| Crystal | Symmetry | Case | Functional | Electronic DOS in a window of about ±0.4 eV centered on the Fermi energy [states/eV per atom] |
|---|---|---|---|---|
| Y2TiNbGe2 | P-4m2 | neutral Y vacancy, 24-atom cell | MS2 | 0.793 |